{"compound": "CaMgBr4", "space_group": "R-3m, #166", "method": "r²SCAN+rVV10", "cell volume V (hexagonal axes) [Å³]": 525.8, "number of atoms in the cell": 18, "volume per atom [Å³]": 29.21}
{"compound": "MgLa2Co2", "space_group": "Immm, #71", "method": "MACE-MPA-0 (machine-learned potential)", "remark": "doubtful: it relaxed to a cell whose proportions differ from the given one's by over 8%", "cell volume V [Å³]": 225.0, "number of atoms in the cell": 10}
{"compound": "Hf2TiSe6", "space_group": "P-3m1, #164", "method": "r²SCAN+D3(BJ)", "unit cell volume (Z = 1) [Å³]": 217.2, "volume per atom [Å³]": 24.13}
{"compound": "Ag2Ba9As2S7", "space_group": "R-3m, #166", "method": "DFT-PBE", "unit-cell volume (hexagonal axes) [Å³]": 1909, "number of formula units Z": 3}